Compound & Symmetry & Functional & Result \\
\hline
Li3O6SbZn2 & No. 12 & r²SCAN & electronic permittivity 3.57; ionic permittivity 15.4; refractive index 1.89; birefringence 0.151; reflectance below the gap 0.095; electronic polarisability 12.7 Å³ per formula unit \\
AlO6Sc3 & No. 36 & HSE06 & electronic permittivity 3.89; refractive index 1.97; birefringence 0.027; reflectance below the gap 0.107; electronic polarisability 12.7 Å³ per formula unit \\
RbOH·H2O & No. 36 & r²SCAN & electronic permittivity 2.31; ionic permittivity 4.10; refractive index 1.52; birefringence 0.057; reflectance below the gap 0.043; electronic polarisability 5.00 Å³ per formula unit \\
CrNbO6Zr & No. 102 & HSE06 & electronic permittivity 5.04; refractive index 2.24; birefringence 0.135; reflectance below the gap 0.147; electronic polarisability 14.2 Å³ per formula unit \\